DFT results

When ordered Zr0.5Ti0.5Ge2 [F222, #22] ((1+1) SL) is calculated with SCAN, the DOS within ~0.4 eV of E_F is 0.354 states/eV per atom.

When a substitutional hafnium impurity at the indium site in Ti2InN MAX phase (Hf doping level: 25%) is calculated with DFT-PBEsol, the DOS within ~0.4 eV of E_F is 0.640 states/eV per atom.